[r²SCAN] Mg-V-Ir compound Mg3VIr4 (P4/mmm, no. 123): ΔHf = -0.5 eV per atom
[r²SCAN+rVV10] Ba3GeN (C2/m, no. 12): ΔHf = -0.6 eV per atom
[r²SCAN+rVV10] Sb2As3Se9 (P21/c): ΔHf = -0.1 eV per atom
[BLYP] rock-salt silver monofluoride: ΔHf = -1.1 eV per atom [experiment: formation enthalpy = -204.6 kJ/mol, or -1.06 eV/atom (rock salt (B1), 298.15 K)]
[GAM] Sr2OTe (P4/nmm): ΔHf = -1.9 eV per atom
[PBEsol] Zn-Ga-Y compound ZnGa3Y4 (Imm2, no. 44): ΔHf = -0.3 eV per atom
[PBEsol] Sc-Ag-Al-In compound Sc4Ag4Al3In (Imm2, no. 44) (remark: doubtful: it relaxed to a cell whose proportions differ from the given one's by over 8%): ΔHf = -0.4 eV per atom
[r²SCAN+U] La0.625Y0.375VO3 (P2_1/c, no. 14), random mixed crystal: ΔHf = -3.3 eV per atom
[r²SCAN] TiTa6V12WS38 (P-3, no. 147): ΔHf = -1.1 eV per atom
[SevenNet-l3i5 (machine-learned potential)] TiTa2NbC4 (P4/mmm): ΔHf = -0.7 eV per atom
[r²SCAN+U+rVV10] Rb7Mn2I11 (Cc): ΔHf = -1.4 eV per atom
[LDA] sodium cadmium indium sulfide NaCd2InS4 (Cm, no. 8): ΔHf = -0.8 eV per atom
[r²SCAN] palladium boride PdB (P-3m1, no. 164): ΔHf = 0.0 eV per atom
[r²SCAN] magnesium gold germanide Mg5Au6Ge (Cmmm, no. 65): ΔHf = -0.5 eV per atom
[r²SCAN] AlCr3Te6 (P-31m): ΔHf = -0.4 eV per atom
[r²SCAN] strontium indium nitride SrIn2N2 (R-3m, no. 166): ΔHf = -0.5 eV per atom
[r²SCAN] samarium palladium antimonide SmPdSb (P6_3/mmc, no. 194): ΔHf = -1.2 eV per atom
[PBEsol] cesium barium arsenide CsBaAs (P4/nmm, no. 129): ΔHf = -0.8 eV per atom
[r²SCAN+rVV10] Ba4Pt3Ge12Si4P4 (P-43n): ΔHf = -0.5 eV per atom
[HSE06] LuTi2AlGa3 (Fmm2): ΔHf = -0.5 eV per atom
[PET-OMat-S (machine-learned potential)] Mo7Ni (Im-3m): ΔHf = 0.1 eV per atom
[r²SCAN+rVV10] sodium thallium gallium bromide NaTlGaBr3 (P2_1/m, no. 11): ΔHf = -1.1 eV per atom
[r²SCAN] scandium chromium carbide ScCrC2 (P4/nmm, no. 129): ΔHf = -0.3 eV per atom
[PET-OMat-S (machine-learned potential)] lanthanum yttrium silicide LaY2Si6 (R-3m, no. 166): ΔHf = -0.6 eV per atom
[r²SCAN] V-Fe-Rh-Zn compound VFeRhZn (F-43m, no. 216): ΔHf = -0.2 eV per atom
[N12] Sn2Ge9C (P3m1, no. 156): ΔHf = 0.3 eV per atom
[r²SCAN] MoZn5 (Cmmm): ΔHf = 0.0 eV per atom
[r²SCAN+rVV10] zinc gallium aluminum oxide ZnGaAlO4 (Imma, no. 74): ΔHf = -2.5 eV per atom
[r²SCAN+rVV10] LaNi2Ga (P63/mmc) (remark: doubtful: it includes the strain energy of another functional's geometry): ΔHf = -0.5 eV per atom
[LDA] ordered Fe2In0.5Ga0.5 (P-3m1, no. 164), 2 + 2 superlattice: ΔHf = 0.1 eV per atom
[r²SCAN] zirconium ruthenium rhodium boride ZrRu2RhB (P4/mmm, no. 123): ΔHf = -0.6 eV per atom
[LDA] Ca-Hg-Pb compound Ca4HgPb2 (R-3m, no. 166): ΔHf = -0.7 eV per atom